Simulation summary

GaAl in C2/m was studied in PET-OMAD-S (machine-learned potential), where its cell volume (8 atoms) equals 133.6 Å³.

NbRh$_{2}$ in Fd-3m was studied in PET-OMat-S (machine-learned potential), where its cell volume (Z = 8) equals 377.2 Å³ and its volume per atom equals 15.71 Å³.

M'-yttrium orthotantalate in P2/c was studied in DFT (PBEsol), where its cell volume equals 145.3 Å³ and its number of atoms in the cell equals 12.

CdRuGa in Cmcm was studied in DFT (PBEsol), where its cell volume (12 atoms) equals 198.3 Å³.

Within DFT (r2SCAN), Cs$_{2}$KOF in C2/m is found to have a cell volume of 566.2 Å³, a number of formula units Z of 4 and a volume per atom of 28.31 Å³.

Sr6Te2SeI6 in C2/m was studied in rev-vdW-DF2, where its cell volume (Z = 2) equals 1218 Å³ and its volume per atom equals 40.60 Å³.

Ti$_{2}$Fe$_{3}$P in P6$_{3}$/mmc was studied in DFT (r2SCAN), where its cell volume (Z = 2) equals 152.0 Å³ and its volume per atom equals 12.67 Å³.

CaCu$_{2}$PbSe$_{4}$ in I-4 was studied in MACE-MPA-0 (machine-learned potential), where its cell volume (16 atoms) equals 441.2 Å³.

Ni$_{2}$MnSnO$_{6}$ in R3 was studied in r²SCAN+U, where its cell volume (hexagonal axes) equals 306.3 Å³, its number of atoms in the cell equals 30 and its volume per atom equals 10.21 Å³.

IrNiSi2 in Pmm2 was studied in rSCAN, where its cell volume (12 atoms) equals 150.6 Å³.

Within MACE-MPA-0 (machine-learned potential), PbCd$_{2}$S$_{3}$ in Imm2 is found to have a cell volume (Z = 2) of 350.8 Å³.

Cu$_{4}$NiPt$_{4}$IrTe$_{11}$I$_{4}$ in C2/m was studied in r²SCAN+rVV10, where its cell volume equals 2618 Å³ and its number of formula units Z equals 4.

Sr3In9Ga2 in Immm was studied in DFT (r2SCAN), where its cell volume (28 atoms) equals 759.1 Å³.

Within r²SCAN+rVV10, Cu$_{2}$ReCl$_{6}$ in R-3 is found to have a cell volume (hexagonal axes) of 570.5 Å³ and a number of formula units Z of 3.

Within HISS, TaAlRu$_{4}$ in F-43m is found to have a cell volume of 352.2 Å³ and a number of formula units Z of 4.

Within DFT (r2SCAN), U2Re2C3 in C2/m is found to have a cell volume (Z = 2) of 195.0 Å³.

MgScIrGe in F-43m was studied in DFT (PBEsol), where its cell volume (16 atoms) equals 251.9 Å³ and its volume per atom equals 15.75 Å³.

Pb$_{2}$SnSeTe$_{2}$ in C2 was studied in r²SCAN+rVV10, where its cell volume (12 atoms) equals 380.0 Å³.

PdNiGe in P4/nmm was studied in DFT (PBEsol), where its cell volume equals 79.67 Å³ and its number of formula units Z equals 2.

Within DFT (r2SCAN), Sc$_{6}$Cu$_{5}$Ag in Cmmm is found to have a cell volume (Z = 2) of 419.0 Å³.

Within DFT (r2SCAN), Pb$_{2}$ZnSe$_{2}$Te in Immm is found to have a cell volume (12 atoms) of 327.4 Å³.

InSnO$_{3}$ in P-31m was studied in DFT (PBEsol), where its cell volume equals 171.5 Å³, its number of formula units Z equals 2 and its volume per atom equals 17.15 Å³.

Within TM, Pb$_{2}$Si in Fm-3m is found to have a cell volume of 340.2 Å³ and a number of formula units Z of 4.

Sr2SeS in P4/mmm was studied in DFT (PBEsol), where its cell volume equals 113.2 Å³ and its number of atoms in the cell equals 4.